Ta2NbC2N (space group Cm, #8)
functional: DFT (PBEsol)
volume of the conventional unit cell: 265.7 Å³
number of formula units Z: 4

KCaAl2F9 (space group C2221, #20)
functional: DFT (r2SCAN)
cell volume: 1975 Å³
number of formula units Z: 12

Bi4Te5 (space group P-3m1, #164)
functional: r2SCAN+rVV10
unit cell volume: 307.2 Å³
number of atoms in the cell: 9

rock-salt SiC (space group Fm-3m, #225)
functional: GFN1-xTB (tight binding)
cell volume V: 73.89 Å³
number of atoms in the cell: 8

TaVB4 (space group Immm, #71)
functional: DFT (PBE)
cell volume: 103.5 Å³
number of formula units Z: 2
volume per atom: 8.628 Å³

Cs2NiBi2 (space group Cmcm, #63)
functional: hybrid DFT (HSE06)
unit cell volume (Z = 4): 805.8 Å³

Nb3TeBr3Cl4 (space group P3m1, #156)
functional: r2SCAN+rVV10
unit cell volume: 286.2 Å³
number of formula units Z: 1

Ti2Rh5Ir (space group Amm2)
functional: DFT (r2SCAN)
volume of the unit cell: 224.8 Å³
number of formula units Z: 2

Ra3Dy4O9 (space group R32, #155)
functional: DFT (r2SCAN)
conventional cell volume (hexagonal axes): 840.0 Å³
number of atoms in the cell: 48

SiO2 (space group P212121, #19)
functional: PET-OMAD-S (machine-learned potential)
unit cell volume: 357.2 Å³
number of atoms in the cell: 24

Cu3Rh2Pt (space group P3m1, #156)
functional: DFT (r2SCAN)
unit cell volume (6 atoms): 78.53 Å³

Ba2As (space group R-3m, #166)
functional: r2SCAN+rVV10
unit cell volume (hexagonal axes, Z = 3): 454.0 Å³
volume per atom: 50.44 Å³

C9H11Cl3N2O5 (space group P-1, #2)
functional: r2SCAN+rVV10
unit cell volume: 639.6 Å³
number of formula units Z: 2
volume per atom: 10.66 Å³

BAl2As2Sb (space group P3m1, #156)
functional: PET-OMat-S (machine-learned potential)
cell volume V (6 atoms): 134.5 Å³

FePd2Au (space group R-3m)
functional: EAM (force field)
cell volume (hexagonal axes, 12 atoms): 175.3 Å³

orthorhombic Bi2SiO5 (space group Cmc21, #36)
functional: hybrid DFT (HSE06)
conventional cell volume: 451.2 Å³
number of atoms in the cell: 32